We ran r²SCAN+rVV10 on amorphous Ga45Sn35Zn20 oxide (remark: a learned potential made the glass) and found that its amorphous limit of thermal conductivity (Cahill–Pohl) at room temperature is 1.0 W m-1 K-1, its Cahill minimum lattice thermal conductivity κ_min at high temperature is 1.2 W m-1 K-1, its longitudinal acoustic (LA) sound velocity v_LA is 5.40 km s⁻¹ and its v_T is 2.81 km s⁻¹. When Cu2HgSiS4(110) [Pmn21] covered by FeF2(110) [P42/mnm] is calculated with r²SCAN+rVV10, the work of interfacial separation is 0.473 J/m², the shortest interatomic distance across the interface is 2.10 Å and the interface dipole Δ is -0.134 eV. We ran r2SCAN on BaMgBiF (space group P4/nmm) and found that its lowest zone-center optical phonon frequency (negative if imaginary) is 57.60 cm⁻¹, its ⟨ε_∞⟩ is 7.149 and its n_∞ (orientational average) is 2.674. We ran HSE06 on CsBiMn2Br8 (space group R32) and found that its calculated band gap is 3.23 eV.